compound, space group, system, theory, remark, result
ordered Ga0.25Al0.75Sb, P-43m, -, r²SCAN+rVV10, -, square root of the per-axis mean-square displacement (MSD) of Ga at 298 K 0.107 Å; square root of the per-axis mean-square displacement (MSD) of Al at 298 K 0.105 Å; square root of the per-axis mean-square displacement (MSD) of Sb at 298 K 0.098 Å
Ru2CoAl2, I4/mmm, -, HSE06 hybrid DFT, -, DOS within ~0.2 eV of E_F 0.249 states/eV per atom; degree of spin polarisation around E_F 12.15 %; maximum site-projected spin moment 2.445 μ_B
AgAsTeO6, P-31c, "Sr on Ag's site, in equilibrium with the phases into which the crystal would decompose", r²SCAN with HSE06 band edges, further charges may be stable, ΔH_f (E_F = E_VBM + E_g/2) 0.24 eV
Rh2Pd2Pt3, C2/m, -, r2SCAN meta-GGA, -, density of electronic states at ε_F 1.28 per eV per atom
Sc3Co2Si3, Cmcm, -, "PBEsol+DMFT at 600 K with a fixed double counting, paramagnetic", -, DMFT bandgap E_g in the PM phase 0.0 eV; mass renormalisation factor within DMFT 1.22; coefficient of the T-linear electronic heat capacity per formula unit in DMFT 16.1 mJ/(mol K²); largest instantaneous local magnetic moment along one axis from DMFT 1.39 μ_B; largest screened local moment along one axis from paramagnetic DMFT 0.19 μ_B
BaPdS2, Cmcm, Co on Pd's site, r²SCAN+rVV10 with HSE06 band edges, further charges may be stable, transition level ε(+/0) measured from the VBM 0.62 eV; donor ionization energy (+/0) 0.58 eV
CaCrH5, Pnma, -, r2SCAN meta-GGA, -, energy above the hull (EAH) 0.0 meV per atom; cohesive energy of the solid 2.82 eV per atom; D_calc 2.60 g/cm3
ordered Hf0.5Zr0.5S2, P2/m, -, r²SCAN+rVV10, -, volume 22.9 A^3/atom
MgMnTeO6, P-31c, at T = 300 K, r²SCAN+U, -, a-axis lattice thermal conductivity 17 W/(m·K); phonon thermal conductivity along b 17 W/(m·K); lattice thermal conductivity κ_l in the c direction 6.5 W/(m·K)
RbSb2O4(PO4), C2/c, -, r2SCAN meta-GGA, -, energy above the hull (EAH) 0.0 meV per atom; cohesive energy of the solid 4.59 eV per atom; D_calc 4.83 g/cm3; formation energy E_f calculated with spin–orbit coupling (SOC) -1.924 eV per atom
CaLuGaSi, Amm2, -, PET-MAD-S 1.6 (machine-learned potential), -, lowest ω_opt(Γ) (< 0 if imaginary) 93.02 1/cm
IrPd3, I4/mmm, -, r2SCAN meta-GGA, -, computed band-gap energy (incl. SOC) 0.00 eV
Mg3RhIr2Ga3, P-62m, -, r2SCAN meta-GGA, -, "resistivity × MFP, worst axis 20.7 ×10⁻¹⁶ Ω m²"
NdBi2O4Br, P4/mmm, -, r2SCAN meta-GGA, -, average self-force constant of Nd 201 N/m; average self-force constant of Bi 198 N/m; average self-force constant of O 145 N/m; average self-force constant of Br 32 N/m
TaWMo2N4, P-3m1, -, r2SCAN meta-GGA, -, DOS within ~0.4 eV of E_F 0.351 states/eV per atom
ZnMnTe2, R3m, at T = 300 K, r²SCAN+rVV10, -, lattice thermal conductivity 9.1 W/(m·K); isotopically pure lattice thermal conductivity 9.2 W/(m·K); lattice thermal conductivity at a grain size of 100 nm 3.9 W/(m·K); lattice thermal diffusivity α_L 6.7 mm²/s; volumetric specific heat at constant volume 1.35 MJ/(m³ K); heat-capacity-weighted relative anharmonic linewidth (% of phonon frequency) 1.2
Ti3Ta2Nb3, Immm, -, r2SCAN meta-GGA, -, average net Bader charge per Ti atom 0.81 e; average net Bader charge per Ta atom -0.37 e; average net Bader charge per Nb atom -0.56 e
CaBiO2Cl(010), P2_1/m, 8.2 Å thick, HSE06 hybrid DFT, -, computed band-gap energy 4.34 eV
Na4CeY3Se8, R-3m, -, r²SCAN+rVV10, -, volume 25.7 A^3/atom
rutile tin(IV) oxide, P4_2/mnm, O-site vacancy adjacent to H in an interstitial position (V_O–H_i), HSE06 hybrid DFT, the atom fills the vacancy, metastable transition level ε(2+/+) measured from the VBM 1.57 eV; metastable transition level ε(2+/+) measured down from the CBM 1.27 eV
EuMn2Sb2, P-3m1, -, r²SCAN+rVV10, -, "absorption cross section per particle volume (C_abs/V) for a small sphere immersed in water, 400 to 700 nm 9.4 μm²/μm³; absorption cross section per particle volume (C_abs/V) for a small sphere immersed in water, 700 to 1350 nm 2.3 μm²/μm³"
Cs2K2ZnP2, R-3m, -, GGA-PBEsol, -, hole eff. mass (directional harmonic avg.) 1.745 m_e; Voigt–Reuss–Hill shear modulus 7.74 GPa; Young's modulus (Voigt–Reuss–Hill average) 19.85 GPa; C11 26.69 GPa; C12 11.95 GPa
BaPt, Cmcm, -, r2SCAN meta-GGA, "metallic, and in good metals electrons carry most of the heat", "ratio of bulk modulus to shear modulus 2.60; P-wave velocity V_P 2.75 km s⁻¹; transverse acoustic velocity 1.39 km s⁻¹; average speed of sound 1.55 km s⁻¹; T_D 150 K; κ_L,min 0.32 W/(m·K)"
MnNi2PdPt, P2_1/m, -, r2SCAN meta-GGA, -, average atomic basin volume of manganese from Bader analysis 10.3 Å³; average atomic basin volume of nickel from Bader analysis 11.1 Å³; average atomic basin volume of palladium from Bader analysis 15.4 Å³; average atomic basin volume of platinum from Bader analysis 18.1 Å³
Pb2SnS3, Imm2, -, r²SCAN+rVV10 shifted to the HSE06 gap, -, long-wavelength limit of the optical refractive index n_∞ 4.25; optical dielectric constant 18.1; n at 589 nm 4.57; long-wavelength birefringence 0.111; Δn(589 nm) 0.250; direct-transition absorption onset at α = 1 × 10⁴ cm⁻¹ 0.55 eV
Ca2Pt3Au, R-3m, -, HSE06 hybrid DFT, -, E_f -0.90 eV per atom
Ti2Pd3Sb, C2/m, -, r2SCAN meta-GGA, -, EFG V_zz (Sb) 22.3 ×10²¹ V/m²; asymmetry parameter of the electric field gradient at Sb 0.20; unsigned quadrupole coupling constant (QCC) of Sb 293 MHz; frequency of the uppermost Sb NQR line 87.3 MHz
Mg2Pd4Pt2P, I4/mmm, -, r2SCAN meta-GGA, -, "resistivity × MFP, worst axis 17.2 ×10⁻¹⁶ Ω m²"
NaScV2O6, Pmc21, "double counting: following, bands: r2scan, kelvin: 600", "r²SCAN+DMFT at 600 K, paramagnetic", -, DMFT bandgap E_g in the PM phase 0.0 eV; largest screened local moment along one axis from paramagnetic DMFT 0.53 μ_B; largest instantaneous local magnetic moment along one axis from DMFT 1.56 μ_B
AuAlS2, Pccm, -, r²SCAN+rVV10, -, rigidity modulus 17.8 GPa; modulus of elasticity 44.5 GPa; Poisson's ratio (μ) 0.25; D_calc 5.42 g/cm3; B 20.7 GPa; Ranganathan–Ostoja-Starzewski anisotropy index 3.5
Sr3Pd4Ge4, Immm, -, r2SCAN meta-GGA, -, electrical resistivity at 300 K 42.0 μΩ-cm
(CH3NH3)2AgInBr6, P-3, -, r²SCAN+rVV10, -, volume 14.7 A^3/atom